Compound  Symmetry  Theory  Hull distance [meV atom⁻¹]  Crystallographic density D_x [g/cm³]
Fr2WOCl5  I4mm  r2SCAN+U+rVV10  0.0  5.06